DFT results

Task: estimate the PBEsol, quasi-harmonic to first order, at constant pressure result for Be2Ba3Si2O9 (C2, no. 5).
Answer: constant-pressure heat capacity at 300 K calculated with PBEsol 285 J/(mol K)

Task: estimate the PBEsol, quasi-harmonic to first order, at constant pressure, with the electrons' part, if any result for CaPd3P (Aea2).
Answer: constant-pressure heat capacity at 300 K calculated with PBEsol 119.5 J/(mol K)

Task: estimate the PBEsol, quasi-harmonic to first order, at constant pressure, with the electrons' part, if any result for rock-salt ZrC (Fm-3m).
Answer: constant-pressure heat capacity at 300 K calculated with PBEsol 38.0 J/(mol K)
Experiment gives ZrC (Fm-3m) a heat capacity of 38 J/(mol K).

Q: What does PBEsol, quasi-harmonic to first order, at constant pressure, with the electrons' part, if any give for Al4Pd3Ru (Im-3m, no. 229)?
A: The constant-pressure heat capacity at 300 K calculated with PBEsol is 189.6 J/(mol K).

Task: estimate the PBEsol, quasi-harmonic to first order, at constant pressure, with the electrons' part, if any result for GaAuLi (P63/mmc, no. 194).
Answer: constant-pressure heat capacity at 300 K calculated with PBEsol 72.9 J/(mol K)

Task: estimate the PBEsol, quasi-harmonic to first order, at constant pressure, with the electrons' part, if any result for Ga2Cd2Er (I4/mmm, no. 139).
Answer: constant-pressure heat capacity at 300 K calculated with PBEsol 125.0 J/(mol K)

Q: What does PBEsol, quasi-harmonic to first order, at constant pressure, with the electrons' part, if any give for CsBaBi (P63/mmc)?
A: The constant-pressure heat capacity at 300 K calculated with PBEsol is 77.4 J/(mol K).

Q: What does PBEsol, quasi-harmonic to first order, at constant pressure, with the electrons' part, if any give for Pb2CdPd5Mg2 (I4/m, no. 87)?
A: The constant-pressure heat capacity at 300 K calculated with PBEsol is 255 J/(mol K).

Q: What does PBEsol, quasi-harmonic to first order, at constant pressure, with the electrons' part, if any give for Zr2SnB2 (R-3m)?
A: The constant-pressure heat capacity at 300 K calculated with PBEsol is 100.0 J/(mol K).

Task: estimate the PBEsol, quasi-harmonic to first order, at constant pressure result for LaI (P63/mmc).
Answer: constant-pressure heat capacity at 300 K calculated with PBEsol 51.0 J/(mol K)

Task: estimate the PBEsol, quasi-harmonic to first order, at constant pressure result for AlYGe (Cmcm, no. 63).
Answer: constant-pressure heat capacity at 300 K calculated with PBEsol 72.0 J/(mol K)

Q: What does PBEsol, quasi-harmonic to first order, at constant pressure give for Ga4MgLi (P-6m2, no. 187)?
A: The constant-pressure heat capacity at 300 K calculated with PBEsol is 147.0 J/(mol K).

Q: What does PBEsol, quasi-harmonic to first order, at constant pressure, with the electrons' part, if any give for GaZnEr (P63mc, no. 186)?
A: The constant-pressure heat capacity at 300 K calculated with PBEsol is 73.5 J/(mol K).

Q: What does PBEsol, quasi-harmonic to first order, at constant pressure, with the electrons' part, if any give for MoCoB (Pnma)?
A: The constant-pressure heat capacity at 300 K calculated with PBEsol is 61.2 J/(mol K).

Q: What does PBEsol, quasi-harmonic to first order, at constant pressure, with the electrons' part, if any give for Ni4ZnO5 (I4/m, no. 87)?
A: The constant-pressure heat capacity at 300 K calculated with PBEsol is 217 J/(mol K).

Task: estimate the PBEsol, quasi-harmonic to first order, at constant pressure, with the electrons' part, if any result for TiTaH4 (I41/amd).
Answer: constant-pressure heat capacity at 300 K calculated with PBEsol 57.6 J/(mol K)

Q: What does PBEsol, quasi-harmonic to first order, at constant pressure, with the electrons' part, if any give for TiZrRa2O6 (Amm2, no. 38)?
A: The constant-pressure heat capacity at 300 K calculated with PBEsol is 209 J/(mol K).

Q: What does PBEsol, quasi-harmonic to first order, at constant pressure, with the electrons' part, if any give for Zr4Sb3 (I-43d, no. 220)?
A: The constant-pressure heat capacity at 300 K calculated with PBEsol is 173.6 J/(mol K).

Q: What does PBEsol, quasi-harmonic to first order, at constant pressure, with the electrons' part, if any give for LuLa3O (Pm-3m, no. 221)?
A: The constant-pressure heat capacity at 300 K calculated with PBEsol is 123.5 J/(mol K).

Task: estimate the PBEsol, quasi-harmonic to first order, at constant pressure result for InSm3C (Pm-3m, no. 221).
Answer: constant-pressure heat capacity at 300 K calculated with PBEsol 119.5 J/(mol K)

Q: What does PBEsol, quasi-harmonic to first order, at constant pressure, with the electrons' part, if any give for NbTaBaO6 (Pmc21, no. 26)?
A: The constant-pressure heat capacity at 300 K calculated with PBEsol is 177.3 J/(mol K).

Task: estimate the PBEsol, quasi-harmonic to first order, at constant pressure result for SrSO4 (P6222, no. 180).
Answer: constant-pressure heat capacity at 300 K calculated with PBEsol 102.6 J/(mol K)
Measurements on SrSO4 (Pnma) find a heat capacity of 101.7 J/(mol K) (298 K).

Task: estimate the PBEsol, quasi-harmonic to first order, at constant pressure, with the electrons' part, if any result for RhThSi3 (I4mm, no. 107).
Answer: constant-pressure heat capacity at 300 K calculated with PBEsol 114.0 J/(mol K)

Q: What does PBEsol, quasi-harmonic to first order, at constant pressure, with the electrons' part, if any give for Al4CO3S (Cmc21, no. 36)?
A: The constant-pressure heat capacity at 300 K calculated with PBEsol is 155.7 J/(mol K).